Crystal & Space group & Method & Result \\
\hline
molybdenum tungsten silicide (MoW3Si8) & No. 12 & DFT (PBE) & volume of the unit cell 327.8 Å³; number of formula units Z 2; volume per atom 13.66 Å³ \\
K2SeOF4 & No. 63 & r2SCAN meta-GGA & volume of the unit cell 516.5 Å³; number of atoms in the cell 32; volume per atom 16.14 Å³ \\
thallium gold indium selenide (Tl2AuInSe4) & No. 140 & r2SCAN+rVV10 & volume of the unit cell 875.2 Å³; number of formula units Z 4 \\
potassium samarium oxide (KSmO2) & No. 166 & r2SCAN meta-GGA & volume of the unit cell (hexagonal axes) 204.7 Å³; number of formula units Z 3; volume per atom 17.06 Å³ \\
KMgH3 & Pm-3m & r2SCAN meta-GGA & volume of the unit cell (5 atoms) 63.60 Å³ \\
Ga4Al2PN5 & No. 5 & DFT (PBEsol) & volume of the unit cell 297.3 Å³; number of formula units Z 2; volume per atom 12.39 Å³ \\
calcium lanthanum nitride (Ca2LaN2) & No. 164 & r2SCAN meta-GGA & volume of the unit cell (5 atoms) 111.2 Å³ \\
AgHg2InS4 & Cm & r2SCAN meta-GGA & volume of the unit cell (Z = 2) 405.8 Å³; volume per atom 25.36 Å³ \\
defect chalcopyrite HgGa2S4 & I-4 & OFR2 & volume of the unit cell (14 atoms) 313.2 Å³; volume per atom 22.37 Å³ \\
breithauptite (NiSb) & No. 194 & DFT-LDA & volume of the unit cell 66.31 Å³; number of formula units Z 2 \\
intermetallic CoPtCu10 & No. 12 & r2SCAN meta-GGA & volume of the unit cell (24 atoms) 284.9 Å³ \\
MoFeGa & I4mm & PET-OMat-S (machine-learned potential) & volume of the unit cell 80.46 Å³; number of atoms in the cell 6; volume per atom 13.41 Å³ \\
ScRh2Ga & Fm-3m & r2SCAN meta-GGA & volume of the unit cell (16 atoms) 236.5 Å³ \\
lutetium scandium iridium oxide (Lu4Sc2IrO12) & No. 1 & DFT (PBEsol) & volume of the unit cell (19 atoms) 230.3 Å³ \\
Si2WGeO8 & I-42m & rev-vdW-DF2 & volume of the unit cell 296.8 Å³; number of formula units Z 2; volume per atom 12.37 Å³ \\
CsAsF6 & No. 166 & r2SCAN meta-GGA & volume of the unit cell (hexagonal axes) 418.3 Å³; number of atoms in the cell 24 \\
lanthanum bismuth iron oxide (LaBi2FeO6) & No. 146 & PET-OMat-S (machine-learned potential) & volume of the unit cell (hexagonal axes) 461.5 Å³; number of atoms in the cell 30 \\
intermetallic ScCuGa & No. 194 & r2SCAN meta-GGA & volume of the unit cell (6 atoms) 98.16 Å³ \\
intermetallic Mo3Au5 & No. 65 & r2SCAN meta-GGA & volume of the unit cell 271.0 Å³; number of atoms in the cell 16; volume per atom 16.94 Å³ \\
zirconium tantalum vanadium silicide (ZrTaVSi6) & No. 3 & r2SCAN meta-GGA & volume of the unit cell 130.6 Å³; number of formula units Z 1 \\
intermetallic Ba3Sr3Ca & No. 176 & r2SCAN meta-GGA & volume of the unit cell (Z = 2) 816.6 Å³; volume per atom 58.33 Å³ \\
lithium antimonide (Li5Sb4) & No. 71 & r2SCAN+rVV10 & volume of the unit cell 371.9 Å³; number of atoms in the cell 18 \\
monoclinic InVO4 & No. 12 & DFT (PBEsol) & volume of the unit cell 663.0 Å³; number of atoms in the cell 48; volume per atom 13.81 Å³ \\
α-CsCl & - & PBE0 & volume of the unit cell 72.44 Å³; number of atoms in the cell 2 \\